DFT results

DFT (PBEsol) run on niobium trialuminide (NbAl3) (P4/mmm, no. 123) finished: S at 298.15 K = 107.40 J/(mol K)
r2SCAN+rVV10 run on La6Sb2As3Se (C2/m, no. 12) finished: distance to the convex hull = 18 meV per atom, E_coh = 5.39 eV per atom, DOS at the Fermi level = 0.22 per eV per atom, γ_band = 6.1 mJ/(mol K²), density = 6.17 g/cm^3, DFT+SOC formation energy = -1.821 eV per atom
DFT (r2SCAN) run on Zn6ZrSc5 (Cmmm, no. 65) finished: distance to the convex hull = 9 meV per atom, E_coh = 3.27 eV per atom, DOS at the Fermi level = 0.67 per eV per atom, γ_band = 19.0 mJ/(mol K²), density = 5.31 g/cm^3
r2SCAN, quasi-harmonic to first order, at constant pressure, with the electrons' part, if any run on TmTa2N4 (Cmcm) finished: C_p(300 K) from r2SCAN = 135.1 J/(mol K)
DFT (r2SCAN) run on Sn2Ni8CoS2 (I-4m2, no. 119) finished: distance to the convex hull = 39 meV per atom, E_coh = 4.40 eV per atom, DOS at the Fermi level = 0.49 per eV per atom, γ_band = 14.9 mJ/(mol K²), density = 8.14 g/cm^3, DFT+SOC formation energy = -0.213 eV per atom
DFT (r2SCAN) run on Sr6MnN5 (P63/mcm) finished: constant-volume heat capacity at 50 K = 72 J/(mol K), constant-volume heat capacity at 100 K = 157 J/(mol K), constant-volume heat capacity at 200 K = 232 J/(mol K), constant-volume heat capacity at 298 K = 262 J/(mol K), constant-volume heat capacity at 600 K = 288 J/(mol K), constant-volume heat capacity at 1000 K = 295 J/(mol K)
DFT (r2SCAN) run on GaCuPt4 (C2/m, no. 12) finished: distance to the convex hull = 30 meV per atom, E_coh = 5.26 eV per atom, DOS at the Fermi level = 0.44 per eV per atom, γ_band = 6.24 mJ/(mol K²), density = 17.59 g/cm^3, DFT+SOC formation energy = -0.327 eV per atom
DFT (r2SCAN) run on Ga4Pt4Sr3 (I-43m, no. 217) finished: distance to the convex hull = 22 meV per atom, E_coh = 4.49 eV per atom, DOS at the Fermi level = 0.31 per eV per atom, γ_band = 8.1 mJ/(mol K²), density = 9.12 g/cm^3, DFT+SOC formation energy = -0.884 eV per atom
r2SCAN+rVV10 run on Rb2UNp2Te6 (C2/m) finished: distance to the convex hull = 32 meV per atom, E_coh = 4.25 eV per atom, DOS at the Fermi level = 0.09 per eV per atom, γ_band = 2.2 mJ/(mol K²), density = 6.06 g/cm^3, DFT+SOC formation energy = -1.257 eV per atom
DFT (r2SCAN) run on LaPd4Ag (F-43m) finished: distance to the convex hull = 17 meV per atom, E_coh = 4.43 eV per atom, DOS at the Fermi level = 0.86 per eV per atom, γ_band = 12.12 mJ/(mol K²), density = 10.12 g/cm^3
DFT (r2SCAN) run on FeZr3Ge2 (Pnma, no. 62) finished: distance to the convex hull = 104 meV per atom, E_coh = 5.56 eV per atom, DOS at the Fermi level = 0.45 per eV per atom, γ_band = 6.42 mJ/(mol K²), density = 7.07 g/cm^3
r2SCAN+rVV10, harmonic run on K2As2P (Fmmm, no. 69) finished: ratio of upper to lower edge energy of the lowest-energy phonon gap with the r2SCAN meta-GGA (taken as 1 if gapless) = 1.16, E_ZPE (r2SCAN) = 27.4 meV per atom, r2SCAN vibrational entropy at 298 K = 196.0 J/(mol K)
r2SCAN+rVV10 run on Ba7PSe5 (Cmcm, no. 63) finished: distance to the convex hull = 47 meV per atom, E_coh = 4.55 eV per atom, DOS at the Fermi level = 0.40 per eV per atom, γ_band = 12.2 mJ/(mol K²), density = 4.81 g/cm^3
DFT (r2SCAN) run on Sm3Ga (Pm-3m) finished: DOS at the Fermi level = 1.14 per eV per atom, γ_band = 10.76 mJ/(mol K²), density = 7.92 g/cm^3
DFT (r2SCAN) run on Ti2CN (P4/mmm, no. 123) finished: constant-volume heat capacity at 100 K = 18.4 J/(mol K), constant-volume heat capacity at 200 K = 50.8 J/(mol K), constant-volume heat capacity at 298 K = 70.4 J/(mol K), constant-volume heat capacity at 600 K = 90.8 J/(mol K), constant-volume heat capacity at 1000 K = 96.4 J/(mol K)
DFT (r2SCAN) run on hcp hafnium (Hf) finished: isobaric heat capacity at room temperature = 25.0 J/(mol K), specific heat capacity at room temperature = 0.140 J/(g K), electronic specific heat C_el = 0.5 J/(mol K); vs measured: heat capacity 25.7 J/(mol K) (hcp, 298 K, commercially pure, 0.2-3% Zr)
PBEsol+DMFT run on Zr2Ti5HfO2 (I4/mmm, no. 139) finished: γ = 21.77 mJ/(mol K²)
DFT (r2SCAN) run on trinickel boride (Ni3B) (Pnma, no. 62) finished: phonon entropy S_ph(50 K) = 4.0 J/(mol K), phonon entropy S_ph(100 K) = 21.2 J/(mol K), phonon entropy S_ph(200 K) = 59.6 J/(mol K), phonon entropy S_ph(298 K) = 90.4 J/(mol K), phonon entropy S_ph(600 K) = 153.6 J/(mol K), phonon entropy S_ph(1000 K) = 202.8 J/(mol K); vs measured: standard entropy 87.9 J/(mol K) (orthorhombic, 298 K)
DFT (r2SCAN) run on CoFe9Mn3 (P1, no. 1) finished: distance to the convex hull = 103 meV per atom, E_coh = 4.29 eV per atom, DOS at the Fermi level = 0.64 per eV per atom, γ_band = 19.5 mJ/(mol K²), density = 7.70 g/cm^3
r2SCAN+rVV10 run on a-Ge15Sb18Se67 (at.%) (remark: a learned potential made the glass) finished: vibrational entropy (300 K) = 5.11 k_B per atom, phonon zero-point energy = 25.4 meV per atom
DFT (r2SCAN) run on Zr2Ni6Al (P-3m1) finished: distance to the convex hull = 74 meV per atom, E_coh = 5.21 eV per atom, DOS at the Fermi level = 0.50 per eV per atom, γ_band = 10.53 mJ/(mol K²), density = 7.79 g/cm^3
DFT (r2SCAN) run on Al3ZnHf2 (R-3m, no. 166) finished: distance to the convex hull = 0.0 meV per atom, E_coh = 4.66 eV per atom, DOS at the Fermi level = 0.33 per eV per atom, γ_band = 4.74 mJ/(mol K²), density = 8.30 g/cm^3, DFT+SOC formation energy = -0.501 eV per atom
DFT (r2SCAN) run on PdAgAu (C2/m) finished: distance to the convex hull = 25 meV per atom, E_coh = 3.56 eV per atom, DOS at the Fermi level = 0.30 per eV per atom, γ_band = 2.13 mJ/(mol K²), density = 13.79 g/cm^3, DFT+SOC formation energy = -0.095 eV per atom
PBEsol+DMFT run on CrHf2B6(10-10) slab (P6/mmm, no. 191), 4.6 Å film finished: γ = 56.178 mJ/(mol K²)